crystal, symmetry, functional, remark, unit cell volume [Å³], number of formula units Z
Cr2Cu3Ge, P6_3/mmc, OFR2, not the ground state, 159.2, 2